First-principles data

Calculations on TlBaSrYCu₂O₇ (Pm) with r²SCAN+U yield a formation energy of -2.15 eV per atom.
With MACE-MPA-0 (machine-learned potential), we obtain for MgZn₃S₂Se₂ (R3m) a formation energy of -0.66 eV per atom.
With HSE06 hybrid DFT, we obtain for Ag₂HgGeTe₄ (I4̄2m) a formation energy of -0.19 eV per atom.
Calculations on Mg₁₄NiFeO₁₆ (P4/mmm) with r²SCAN+U yield a formation energy of -2.83 eV per atom.
With GGA-PBEsol, we obtain for La₄SiSbTe₂ (Imma) a formation energy of -1.29 eV per atom.
Calculations on a substitutionally disordered alloy of V₀.₅Nb₀.₅B₂ (P6/mmm) with r2SCAN meta-GGA yield a formation energy of -0.73 eV per atom.
Calculations on Zr₅CoSn₃ (P6₃/mcm) with r2SCAN meta-GGA yield a formation energy of -0.57 eV per atom.
With r2SCAN meta-GGA, we obtain for CrHfTaC₃ (Imm2) (remark: doubtful: it includes the strain energy of another functional's geometry) a formation energy of -0.58 eV per atom.
Calculations on Ca2Pt3ZnSn4 (P-4m2) with r2SCAN meta-GGA yield a formation energy of -0.69 eV per atom.
Calculations on Rb₂MnI₄ (I4/mmm) with GGA-PBEsol yield a formation energy of -1.17 eV per atom.
Calculations on K₂BaSiTe₄ (I4̄2m) with r²SCAN+rVV10 yield a formation energy of -1.10 eV per atom.
Calculations on Tl₂Co₅O₁₀ (P1̄) with r2SCAN meta-GGA yield a formation energy of -1.17 eV per atom.
Calculations on Ca2Sc3GaTe8 (Pm) with optB88-vdW (remark: doubtful: it includes the strain energy of another functional's geometry) yield a formation energy of -1.07 eV per atom.
With r2SCAN meta-GGA, we obtain for Cu₆Au₅Si (Immm) a formation energy of -0.02 eV per atom.
With r2SCAN meta-GGA, we obtain for a substitutionally disordered alloy of Hf₀.₅Mn₀.₅B₂ (P6/mmm) a formation energy of -0.61 eV per atom.
With r²SCAN+rVV10, we obtain for SbSBr (Pnma) a formation energy of -0.52 eV per atom.
With r²SCAN+rVV10, we obtain for FrDyTe₄ (P4/nbm) a formation energy of -1.11 eV per atom.
With r2SCAN meta-GGA, we obtain for Sr3In3Sn8 (Immm) a formation energy of -0.29 eV per atom.
Calculations on Hf₄PtSe₅Te₅ (P3m1) with rev-vdW-DF2 yield a formation energy of -0.92 eV per atom.
With r2SCAN meta-GGA, we obtain for Sr₃Pd₂Au₂Ge₄ (Immm) a formation energy of -0.67 eV per atom.
With r2SCAN meta-GGA, we obtain for BaPdAuGa₂ (P4/nmm) a formation energy of -0.64 eV per atom.
With r2SCAN meta-GGA, we obtain for ZrW6Mo (P4/mmm) a formation energy of 0.03 eV per atom.
With r²SCAN+U, we obtain for Co₂V₂O₇ (C2/m) a formation energy of -1.98 eV per atom.
With r²SCAN+rVV10, we obtain for Cs₂Zn₃I₈ (Cm) a formation energy of -1.04 eV per atom.
With r2SCAN meta-GGA, we obtain for CuGa3P2Se2 (P-4m2) a formation energy of -0.54 eV per atom.
With r2SCAN meta-GGA, we obtain for Sr₃Cu₆P₅ (Pmmn) a formation energy of -0.63 eV per atom.
With r2SCAN meta-GGA, we obtain for Ag2CuIn (Pmmm) a formation energy of 0.03 eV per atom.
With r2SCAN meta-GGA, we obtain for Co2AlSi2 (P-3m1) a formation energy of -0.45 eV per atom.
Calculations on C₂₆H₂₆F₂O₂Ti (C2) with r²SCAN+rVV10 yield a formation energy of -0.25 eV per atom.
With r2SCAN meta-GGA, we obtain for Sc₆Ge₂Te₃S (C2/m) a formation energy of -1.37 eV per atom.
Calculations on Ti₃MnCo₄Sn₃Sb (P4̄3m) with r2SCAN meta-GGA yield a formation energy of -0.28 eV per atom.
With PET-OMAD-S (machine-learned potential), we obtain for Hf₂Ta₃NbN₆ (P6̄m2) a formation energy of -1.50 eV per atom.